Calculated properties

orthorhombic In4Se3 (space group Pnnm) by revPBE => formation energy per atom -0.41 eV per atom